Calculated properties

Compound & Symmetry & lab value & Functional & Remark & Result \\
\hline
CdI2-type titanium dichloride & - & density = 3.13 g/cm³ (298 K) & r²SCAN+U+rVV10 & - & energy above the convex hull 0.0 meV per atom; density ρ 2.86 g cm⁻³ \\
LaYV₂O₈ & I4̄m2, No. 119 & - & r²SCAN & - & energy above the convex hull 18 meV per atom; cohesion energy 6.62 eV per atom; density ρ 4.44 g cm⁻³ \\
C₆H₄Cl₂N₂NiO & P2/c, No. 13 & - & r²SCAN+rVV10 & - & energy above the convex hull 385 meV per atom; cohesion energy 4.87 eV per atom; density ρ 2.27 g cm⁻³ \\
Cs3PaSe8 & I-42m & - & r²SCAN+rVV10 & - & energy above the convex hull 0.0 meV per atom; cohesion energy 3.71 eV per atom; density ρ 4.91 g cm⁻³; formation energy with SOC -1.149 eV per atom \\
double perovskite strontium magnesium tungstate & I4/m, No. 87 & - & r²SCAN & - & energy above the convex hull 0.0 meV per atom; cohesion energy 6.05 eV per atom; density ρ 6.44 g cm⁻³; formation energy with SOC -3.013 eV per atom \\
cadmium(II) oxide & P6₃/m, No. 176 & CdO (Fm-3m): cohesive energy = 148 kcal/mol; CdO (cubic, Fm-3m): density = 8150 kg/m³, or 8.15 g/cm³ (298 K) & r²SCAN & - & energy above the convex hull 167 meV per atom; cohesion energy 3.05 eV per atom; density ρ 5.42 g cm⁻³ \\
Cu₂HgSiSe₂S₂ & C2, No. 5 & - & r²SCAN & - & energy above the convex hull 21 meV per atom; cohesion energy 3.41 eV per atom; density ρ 5.77 g cm⁻³; formation energy with SOC -0.423 eV per atom \\
Cs₂PtPo₂ & Immm, No. 71 & - & r²SCAN+rVV10 & - & energy above the convex hull 0.0 meV per atom; cohesion energy 3.31 eV per atom; density ρ 7.32 g cm⁻³; formation energy with SOC -0.700 eV per atom \\
Cs₂PrBiS₄ & P2/m, No. 10 & - & r²SCAN+rVV10 & 4f levels left out & energy above the convex hull 0.0 meV per atom; density ρ 5.02 g cm⁻³; formation energy with SOC -1.490 eV per atom \\
CdFe₂F₆ & P4₂/mnm, No. 136 & - & r²SCAN+U & - & energy above the convex hull 23 meV per atom; density ρ 4.73 g cm⁻³ \\
C13H11CuN3O6 & P-1 & - & r²SCAN+rVV10 & - & energy above the convex hull 256 meV per atom; cohesion energy 5.08 eV per atom; density ρ 1.94 g cm⁻³ \\
cesium orthoarsenate & Pnma, No. 62 & - & r²SCAN & - & energy above the convex hull 0.0 meV per atom; cohesion energy 3.89 eV per atom; density ρ 4.74 g cm⁻³ \\
C₁₅H₁₈O₅ & P2₁, No. 4 & - & r²SCAN+rVV10 & - & energy above the convex hull 180 meV per atom; cohesion energy 4.83 eV per atom; density ρ 1.42 g cm⁻³ \\
Na₆GeI₈ & Fm3̄m, No. 225 & - & r²SCAN+rVV10 & - & energy above the convex hull 7 meV per atom; cohesion energy 2.73 eV per atom; density ρ 3.98 g cm⁻³; formation energy with SOC -1.217 eV per atom \\
CdTh(AsO₄)₂ & I4̄m2, No. 119 & Cd0.5Th0.5AsO4 (alloy, zircon, I41/amd): density = 6.29 g/cm³ (directly measured density) & r²SCAN & - & energy above the convex hull 6 meV per atom; cohesion energy 5.08 eV per atom; density ρ 6.23 g cm⁻³; formation energy with SOC -2.127 eV per atom \\
SnSb₂Te₄ & R3̄m, No. 166 & density = 6.493 g/cm³ (trigonal, calculated from lattice parameters), formation enthalpy = -0.2079 eV/atom (298 K, EMF) & r²SCAN+rVV10 & - & energy above the convex hull 1 meV per atom; cohesion energy 2.90 eV per atom; density ρ 6.37 g cm⁻³; formation energy with SOC -0.166 eV per atom \\
PbLuF₅ & C2/c, No. 15 & - & r²SCAN & - & energy above the convex hull 12 meV per atom; cohesion energy 5.27 eV per atom; density ρ 8.32 g cm⁻³; formation energy with SOC -3.560 eV per atom \\
Na2TlPbCl6 & R3 & - & r²SCAN+rVV10 & - & energy above the convex hull 85 meV per atom; cohesion energy 3.09 eV per atom; density ρ 4.06 g cm⁻³; formation energy with SOC -1.484 eV per atom \\
C12H8O4Pb & C2/c & - & r²SCAN+rVV10 & - & energy above the convex hull 183 meV per atom; cohesion energy 5.36 eV per atom; density ρ 2.74 g cm⁻³; formation energy with SOC -0.321 eV per atom \\
C₇H₇CoNO₆ & C2/c, No. 15 & - & r²SCAN+rVV10 & - & energy above the convex hull 146 meV per atom; cohesion energy 5.08 eV per atom; density ρ 2.13 g cm⁻³ \\
NbAsO4 & Pna21 & - & r²SCAN & - & energy above the convex hull 32 meV per atom; cohesion energy 5.62 eV per atom; density ρ 4.78 g cm⁻³ \\
K₄InI₅ & I4/mmm, No. 139 & - & r²SCAN+rVV10 & - & energy above the convex hull 14 meV per atom; cohesion energy 2.81 eV per atom; density ρ 3.53 g cm⁻³; formation energy with SOC -1.430 eV per atom \\
C₃₆H₂₆Cd₂Cl₄N₈ & P1̄, No. 2 & - & r²SCAN+rVV10 & - & energy above the convex hull 214 meV per atom; cohesion energy 5.14 eV per atom; density ρ 1.86 g cm⁻³ \\
BaAg₂ThI₈ & P1̄, No. 2 & - & r²SCAN+rVV10 & - & energy above the convex hull 57 meV per atom; cohesion energy 3.35 eV per atom; density ρ 5.23 g cm⁻³; formation energy with SOC -1.125 eV per atom \\